[DFT-HSE06] GdFe3(BO3)4 (R32): theoretical min. direct gap = 3.77 eV
[DFT-HSE06] Sr3MnSb2O9 (P-3m1, trigonal): theoretical min. direct gap = 0.84 eV
[optB88-vdW] AlOCl (Pmmn, orthorhombic): theoretical min. direct gap = 5.94 eV
[DFT-HSE06] CsTlTiBr6 (P312, trigonal): theoretical min. direct gap = 2.43 eV, theoretical energy gap including spin-orbit interaction = 2.25 eV, theoretical minimum vertical band gap in the presence of SOC = 2.31 eV